MgSmRbS₃ [P2₁/m], Sm 3d level, reference: fcc samarium, in space group 225 / r2SCAN / core-level shift: 0.37 eV / initial-state contribution to the core-level shift: -1.45 eV / screening correction to the initial-state core-level shift: 1.82 eV
rock-salt LaP [Fm-3m], La 3d core level, reference: fcc lanthanum, in space group 225 / r2SCAN / core-level shift: 0.47 eV / initial-state contribution to the core-level shift: -1.04 eV / screening correction to the initial-state core-level shift: 1.50 eV